Calculations on LaIn2AlS6 in C2/c with HSE yield a theoretical direct band gap of 3.01 eV and a theoretical band gap with SOC of 3.01 eV.